DFT results

With r²SCAN, we obtain for hexagonal Ga3Y (P6_3/mmc) a bulk modulus B0 of 78 GPa.